Computed values

With DFT-r2SCAN, we obtain for the DyPtSb (311) surface (F-43m) (Pt-terminated, with Sb beneath and, on the other side, Dy-terminated, with Sb beneath) an average surface energy of 1.49 J m⁻² and a half the trace of the mean surface stress tensor (tensile positive) of 0.5 N/m. With DFT-r2SCAN, we obtain for the CaY₃In₂ (100) surface (Pmma) (Y₂In₂-terminated, with CaY beneath and, on the other side, CaY-terminated, with Y₂In₂ beneath) an average surface energy of 0.99 J m⁻² and a half the trace of the mean surface stress tensor (tensile positive) of 0.9 N/m. With DFT-r2SCAN, we obtain for the Hf₂Ta₂Al₃ (10-10) surface (P6/mmm) (Hf-terminated, with 2 Al beneath and, on the other side, Ta₂Al-terminated, with Hf beneath) an average surface energy of 2.24 J m⁻² and a half the trace of the mean surface stress tensor (tensile positive) of 2.1 N/m. With DFT-r2SCAN, we obtain for the (010) surface of Ba2TmCu3O7 (Pmmm) (ending in Cu3O4 over Ba2TmO3 and, on the other side, ending in Ba2TmO3 over Cu3O4) an average surface energy of 1.17 J m⁻² and a half the trace of the mean surface stress tensor (tensile positive) of 2.6 N/m.